When HfZr5 (No. 191) is calculated with PBEsol + spin-orbit coupling, the unscreened plasma energy ħω_pl is 3.9 eV, the vF,rms is 0.42 ×10⁶ m/s, the density of states at the Fermi level for both spins is 0.74 per eV per atom, the electron-phonon interaction constant λel-ph is 0.47, the λtr is 0.47 and the phonon energy at which the cumulative transport electron-phonon coupling reaches half its total is 14 meV.
We ran r2SCAN on Al9HfSc2 (No. 123) and found that its unscreened plasma energy ħω_pl is 5.5 eV, its vF,rms is 0.80 ×10⁶ m/s, its density of states at the Fermi level for both spins is 0.31 per eV per atom, its electron-phonon interaction constant λel-ph is 0.26, its λtr is 0.28 and its phonon energy at which the cumulative transport electron-phonon coupling reaches half its total is 30 meV.
When ThCr2Si2-type Ir2Si2Y is calculated with PBEsol + spin-orbit coupling, the plasma frequency along the a axis is 3.7 eV and the plasma frequency ωp along c is 5.3 eV.
When Ca2Pt3Zn (No. 166) is calculated with r2SCAN, the unscreened plasma energy ħω_pl is 4.0 eV, the vF,rms is 0.61 ×10⁶ m/s, the density of states at the Fermi level for both spins is 0.29 per eV per atom, the electron-phonon interaction constant λel-ph is 0.20, the λtr is 0.20 and the phonon energy at which the cumulative transport electron-phonon coupling reaches half its total is 12 meV.